First-principles data

* hexagonal Al3CoSi2Y3 (space group P-62m, No. 189): r²SCAN unit cell volume (9 atoms) 169.1 Å³
* orthorhombic Ga5MoNiTi (space group Pmm2, No. 25): GGA-PBEsol unit cell volume (Z = 1) 114.8 Å³
* Na4SnO3 (space group Cc): MACE-MPA-0+D3(BJ) (machine-learned potential) volume of the unit cell 524.9 Å³, number of atoms in the cell 32
* monoclinic Cl2O2Pb2Zn (space group C2/m, No. 12): DFT-LDA unit-cell volume 261.8 Å³, number of atoms in the cell 14
* beta-cristobalite silicon(IV) oxide (space group I-42d, No. 122): GGA-PBEsol unit cell volume 181.9 Å³, number of atoms in the cell 12
* rhombohedral ordered Ge0.2Si0.8C (space group R3m, No. 160): GGA-PBE unit cell volume (hexagonal axes) 325.0 Å³, number of atoms in the cell 30
* orthorhombic S2Ta3 (space group Aem2, No. 39): r²SCAN+rVV10 unit cell volume 724.8 Å³, number of formula units Z 8, volume per atom 18.12 Å³
* Ni2Sb (space group P-3m1): r²SCAN cell volume (6 atoms) 101.1 Å³, volume per atom 16.85 Å³
* Cr3Pt7 (space group C2/m): SevenNet-0 (machine-learned potential) cell volume 293.4 Å³, number of formula units Z 2
* triclinic Cr3O8 (space group P-1, No. 2): r²SCAN volume of the conventional unit cell (Z = 1) 150.4 Å³
* tetragonal CdPt3 (space group P4/mmm, No. 123): GGA-PBEsol unit-cell volume 63.15 Å³, number of formula units Z 1, volume per atom 15.79 Å³
* monoclinic Pt2Rh3Ru2 (space group C2/m, No. 12): r²SCAN unit cell volume 197.1 Å³, number of formula units Z 2
* Y(O2)F (space group P-6m2): r²SCAN+rVV10 unit cell volume (4 atoms) 56.64 Å³
* hexagonal AsIrTi (space group P-62m, No. 189): HSE volume of the unit cell 135.0 Å³, number of atoms in the cell 9, volume per atom 15.00 Å³
* orthorhombic AlGa2In2N5 (space group C222, No. 21): PET-OMAD-S (machine-learned potential) unit cell volume (40 atoms) 508.9 Å³
* cubic metallic lithium (space group Fm-3m, No. 225): GGA-PBE cell volume 81.06 Å³, number of atoms in the cell 4
* tetragonal GeMgO4Zn2 (space group P-42m, No. 111): GGA-PBE unit cell volume (8 atoms) 106.1 Å³
* Ti2CuHg (space group P4mm): r²SCAN unit cell volume (24 atoms) 394.3 Å³
* orthorhombic MnNi2Zn (space group Pmmm, No. 47): optB88-vdW (remark: doubtful: it relaxed to a cell whose proportions differ from the given one's by over 8%) cell volume (4 atoms) 47.72 Å³
* triclinic GeN16Si6Sn5 (space group P1, No. 1): r²SCAN unit cell volume 363.8 Å³, number of atoms in the cell 28
* hexagonal O8Ti3Zn2 (space group P63mc, No. 186): HSE cell volume V (Z = 2) 283.9 Å³
* cubic cupric selenide (space group Pa-3, No. 205): r²SCAN+rVV10 cell volume V (Z = 8) 291.0 Å³, volume per atom 18.19 Å³
* orthorhombic Al7CoTa2Ti2 (space group Imm2, No. 44): PET-OMat-S (machine-learned potential) unit cell volume 372.4 Å³, number of formula units Z 2, volume per atom 15.52 Å³
* monoclinic C6F6 (space group P21/c, No. 14): r²SCAN+D3(BJ) unit cell volume 285.0 Å³, number of formula units Z 2, volume per atom 11.88 Å³